DFT results

| formula | space group | case | functional | remark | result |
|---|---|---|---|---|---|
| monoclinic lanthanum aluminum lutetium oxide La2AlLuO6 | Pm, no. 6 | uniaxial strain ∥ [001]: +2% | WC | - | electron effective mass 0.54 m0 |
| orthorhombic YAg3Al2 intermetallic | Cmmm, no. 65 | - | r2SCAN meta-GGA | - | L* value 73; a* coordinate in CIELAB color space 4; b* -3; CIE 1976 a,b chroma 5 |
| monoclinic titanium niobium nitride Ti2Nb3N5 (001) | C2/m, no. 12 | 14.5 Å thick film | HSE06 hybrid DFT | - | calculated Eg 0.00 eV |
| monoclinic NaLiCu2Si4O12 | C2/m, no. 12 | - | r2SCAN+U | - | net magnetization 0.00 μ_B/atom |
| AgSbTe | C2/m | - | r2SCAN+rVV10 | - | Vzz(Ag) 11.5 ×10²¹ V/m²; electric field gradient asymmetry η at the silver nucleus 0.60; Vzz(Sb) -14.7 ×10²¹ V/m²; electric field gradient asymmetry η at the antimony nucleus 0.98; Sb quadrupolar coupling constant CQ (absolute value) 193 MHz; highest nuclear quadrupole resonance frequency of antimony 51.3 MHz |
| Li2GdDyF8 | I-4 | - | r2SCAN shifted to the HSE06 gap | 4f levels left out | direct optical absorption onset E_onset at 1 μm⁻¹ 10.14 eV; calculated onset energy in excess of the band gap Eg 0.04 eV; direct optical absorption onset E_onset at 10 μm⁻¹ 11.69 eV; optical absorption coefficient for vertical transitions at a wavelength of 589 nm 0.00 per μm; theoretical maximum power conversion efficiency of a 0.5 μm thick solar cell from direct absorption 0.0 % |
| LaIrPdGe2 | P4/nmm | - | r2SCAN meta-GGA | - | bulk resistivity times mean free path along the axis where the product is largest 47.4 ×10⁻¹⁶ Ω m² |
| YAl3C3 | P63/mmc | - | r2SCAN shifted to the HSE06 gap | - | calculated onset energy in excess of the band gap Eg 1.15 eV; direct optical absorption onset E_onset at 10 μm⁻¹ 2.10 eV; optical absorption coefficient for vertical transitions at a wavelength of 589 nm 11 per μm; theoretical maximum power conversion efficiency of a 0.5 μm thick solar cell from direct absorption 5.9 % |
| tetragonal Ba3Co4Sn16 intermetallic | I4/mmm, no. 139 | - | r2SCAN meta-GGA | - | calculated Eg 0.00 eV |
| orthorhombic Ti2Ge3Si | C222_1, no. 20 | - | r2SCAN meta-GGA | - | average linear thermal expansivity at T = 300 K 11.8 ×10⁻⁶ K⁻¹; mean αL (300–1000 K) 12.5 ×10⁻⁶ K⁻¹; fully quasi-harmonic thermal expansion coefficient at 300 K 12.5 ×10⁻⁶ K⁻¹; mode-averaged Grüneisen parameter ⟨γ⟩ at T = 300 K 1.74; (∂P/∂T)_V at 300 K 4.3 MPa/K; zero-point lattice expansion ΔV/V 0.56 % of volume |
| orthorhombic Si34B2C35O | Pmm2, no. 25 | - | r2SCAN meta-GGA | - | crystal density 3.20 g/cc; decomposition energy (negative if stable) 26 meV/atom; cohesive energy per atom 6.44 eV per atom |
| monoclinic Ca3RhGa3 intermetallic | C2/m, no. 12 | - | r2SCAN meta-GGA | - | elastic constant C46 -0.3 GPa |
| monoclinic iron germanide Fe19Ge12 | C2, no. 5 | - | r2SCAN meta-GGA | - | ⟨V_Bader⟩(Fe) 11.3 Å^3; ⟨V_Bader⟩(Ge) 16.5 Å^3 |
| tetragonal Ti2Co3NiAl6 intermetallic | I4mm, no. 107 | P = 1.5 GPa | r2SCAN meta-GGA | - | lowest q = 0 optical phonon frequency ν_opt (minus sign if imaginary) 158.4 1/cm |
| Ni3OF5 | P1 | - | r2SCAN+U | - | energy offset ΔE to the next same-spin valence band 0.06 eV |
| monoclinic La3Ni4Sn2 intermetallic | C2/m, no. 12 | - | r2SCAN meta-GGA | - | N(EF) 0.58 per eV per atom |
| monoclinic titanium cobalt antimonide Ti2CoSb | P2_1/m, no. 11 | - | optPBE-vdW | - | formation energy -0.39 eV per atom |
| orthorhombic strontium lanthanum copper silicide SrLaCuSi3 | Fmmm, no. 69 | - | r2SCAN meta-GGA | - | bulk resistivity times mean free path along the axis where the product is largest 45.1 ×10⁻¹⁶ Ω m² |
| orthorhombic strontium silver tin sulfide SrAg2SnS4 | I222, no. 23 | - | HSE06 + SOC | - | intrinsic electrical conductivity in the a direction divided by the relaxation time at 600 K 7.7e-05 ×10¹⁸ per Ω m s; intrinsic electrical conductivity in the a direction divided by the relaxation time at 900 K 0.0050 ×10¹⁸ per Ω m s; σbb/τ at zero doping and T = 600 K 6.1e-05 ×10¹⁸ per Ω m s; σbb/τ at zero doping and T = 900 K 0.0039 ×10¹⁸ per Ω m s; intrinsic electrical conductivity in the c direction divided by the relaxation time at 600 K 3.3e-05 ×10¹⁸ per Ω m s; intrinsic electrical conductivity in the c direction divided by the relaxation time at 900 K 0.0022 ×10¹⁸ per Ω m s |
| cubic magnesium zinc germanide MgZnGe | F-43m, no. 216 | - | AM05 | - | volume per atom 18.6 Å^3/atom |
| rhombohedral Hf2Mn3Ga intermetallic | R-3m, no. 166 | P = 20 GPa | GGA-PBEsol | - | D(E) averaged from about 0.2 eV below to about 0.2 eV above EF 0.878 states/eV per atom |
| UNpO4 | R-3m | - | r2SCAN+U | - | E_hull 7 meV/atom; crystal density 11.04 g/cc |
| tetragonal lanthanum indium oxide LaInO | P4/nmm, no. 129 | - | r2SCAN meta-GGA | - | net magnetization 0.00 μ_B/atom |
| rhombohedral Ge2TeSe | R-3m, no. 166 | holes in the valence band | HSE06 + SOC | - | Seebeck coefficient α for a doping density of 1e+18/cm³ at 900 K 155 μV K⁻¹; Seebeck coefficient α for a doping density of 1e+19/cm³ at 900 K 293 μV K⁻¹; Seebeck coefficient α for a doping density of 1e+20/cm³ at 900 K 205 μV K⁻¹; Seebeck coefficient α for a doping density of 1e+21/cm³ at 900 K 105 μV K⁻¹ |
| RbPbTmCl6 | P312 | - | r2SCAN+rVV10 | - | electron effective mass 2.60 m0 |
| Al2AmBr8 | P2/c | - | r2SCAN+rVV10 shifted to the HSE06 gap | - | n∞ 1.82; clamped-ion dielectric permittivity ε(∞) 3.31; RI at 589 nm 1.86; optical anisotropy Δn in the long-wavelength limit 0.034; Δn(589 nm) 0.040; direct optical absorption onset E_onset at 1 μm⁻¹ 3.02 eV |
| a-Se51As38Si11 | - | - | r2SCAN+D3 | a learned potential made the glass | form. energy -0.119 eV per atom |
| monoclinic Ba2In2SnBi4 intermetallic | C2/m, no. 12 | - | r2SCAN+rVV10 | - | partial DOS of Ba 5d states at EF per eV and Ba atom 0.34; partial DOS of In 5s states at EF per eV and In atom 0.13; partial DOS of In 5p states at EF per eV and In atom 0.18; partial DOS of Sn 5s states at EF per eV and Sn atom 0.19; partial DOS of Sn 5p states at EF per eV and Sn atom 0.52; partial DOS of Bi 6s states at EF per eV and Bi atom 0.034 |
| Sr6Au5Sn | Immm | - | r2SCAN meta-GGA | - | Fermi-level DOS including spin-orbit effects 0.62 per eV per atom |
| monoclinic beryllium tin arsenide Be4SnAs11 | C2/m, no. 12 | - | r2SCAN meta-GGA | - | formation energy -0.16 eV per atom |
| tetragonal terbium iron germanide TbFe2Ge2 | I4/mmm, no. 139 | - | r2SCAN meta-GGA | - | net magnetic moment excluding 4f moments 5.28 μB per formula unit; non-4f contribution to the magnetisation 0.74 T; Fermi-level spin polarization in percent (4f moments excluded) -5 |
| CaLa2HfP4 | P2/m | - | HSE06 hybrid DFT | - | calculated Eg (with SOC) 0.00 eV |